[r2SCAN+rVV10] Fm-3m Ag(110) on Fm-3m Rb2PtCl6(110) (remark: this method failed a lab check: work of separation): ideal work of separation = 0.664 J/m²
[DFT-r2SCAN] L12 TmAl3: nearest-neighbour Tm–Al distance = 2.97 Å
[r2SCAN shifted to the HSE06 gap] Ag2CuZnCl6 (P1, no. 1): refractive index n (λ → ∞) = 2.08, high-frequency dielectric constant = 4.32, n at 589 nm = 1.94, birefringence in the long-wavelength limit = 0.264, birefringence at a wavelength of 589 nm = 0.862, threshold energy for direct absorption of 1 per micrometer = 1.69 eV
[DFT-r2SCAN] Cs5GeO3(NH)(NH2) (C2/m, no. 12): bulk modulus K = 20 GPa
[DFT-r2SCAN] AgCuZnGeTe4 (I-4, no. 82), substitutional Ga impurity at the Zn site (Ga_Zn), on 1 of 5 sublattice sites: lattice parameter a = 6.155 Å, cell parameter along the c axis = 12.28 Å, avg. dopant–NN distance (4 neighbors) = 2.687 Å, change in average atomic volume = 0.715 %
[r2SCAN+rVV10] C13H9CdN5S5 (P-1, no. 2): nearest-neighbour N–H distance = 1.07 Å, nearest-neighbour C–H distance = 1.08 Å, nearest-neighbour C–N distance = 1.17 Å, nearest-neighbour C–S distance = 1.63 Å, nearest-neighbour Cd–N distance = 2.26 Å
[r2SCAN+rVV10] Na4MnNp3Se8 (R-3m, no. 166): centroid of the occupied Se 4p PDOS (EF = 0) = -2.69 eV
[DFT-r2SCAN] quadruple perovskite SrCu3Sn4O12, 600 K: phonon frequency below which 90% of the heat is carried = 198 cm-1